DFT results

* orthorhombic GaAlBP₃ [C222₁]: GGA-PBEsol lowest optical phonon at the zone centre (negative if imaginary) 114.5 cm⁻¹, mean electronic relative permittivity 10.69, mean lattice thermal conductivity at 300 K 39.29 W/(m K), mean lattice thermal conductivity at 300 K with a single isotope of each element 40.67 W/(m K), long-wavelength refractive index (mean over directions) 3.269
* Pt2CuAl [I4/mmm]: GGA-PBEsol lowest optical phonon at the zone centre (negative if imaginary) 95.37 cm⁻¹, resistivity from phonons at 300 K (in the basal plane) 5.222 μΩ cm, resistivity from phonons at 300 K (along c) 3.084 μΩ cm, electron-phonon coupling constant λ 0.168, electrons' mean free path at 300 K 27.77 nm
* tetragonal Ti₅Ni₃ [P4/mmm]: HSE lowest optical phonon at the zone centre (negative if imaginary) 69.00 cm⁻¹
* monoclinic SnHfV₂S₈ [P2/m], with the lattice vectors of SnHfNb₂S₈: rVV10 lowest optical phonon at the zone centre (negative if imaginary) -148.9 cm⁻¹
* Ba2MgCdZn2Se6 [C2/m], -0.8% biaxial strain in the (010) plane: GGA-PBEsol lowest optical phonon at the zone centre (negative if imaginary) 38.61 cm⁻¹, mean electronic relative permittivity 7.171, long-wavelength refractive index (mean over directions) 2.678
* tetragonal ScAl₂N₃ [I-4m2]: PET-OMat-S (machine-learned potential) lowest optical phonon at the zone centre (negative if imaginary) 214.9 cm⁻¹, mean lattice thermal conductivity at 300 K 91.25 W/(m K), lattice thermal conductivity across the c axis at 300 K 111.6 W/(m K), mean lattice thermal conductivity at 300 K with a single isotope of each element 91.32 W/(m K)
* CdI2-type HfSe₂, 3 GPa: rev-vdW-DF2 lowest optical phonon at the zone centre (negative if imaginary) 105.6 cm⁻¹
* AuAlSe2 [I-42d]: r²SCAN lowest optical phonon at the zone centre (negative if imaginary) -29.20 cm⁻¹
* ZnGa4P4S [R3m], +1.5% biaxial strain in the (11-20) plane: r²SCAN lowest optical phonon at the zone centre (negative if imaginary) 57.55 cm⁻¹, mean electronic relative permittivity 8.635, long-wavelength refractive index (mean over directions) 2.939
* monoclinic Ta₂WGeSi₅ [C2]: PET-OMat-S (machine-learned potential) lowest optical phonon at the zone centre (negative if imaginary) 116.9 cm⁻¹
* L12 Pt₃Cd, with the lattice vectors of Pt₃In: AM05 lowest optical phonon at the zone centre (negative if imaginary) 115.2 cm⁻¹
* trigonal HfWS₂Te₂ [P3m1]: rVV10 lowest optical phonon at the zone centre (negative if imaginary) 15.94 cm⁻¹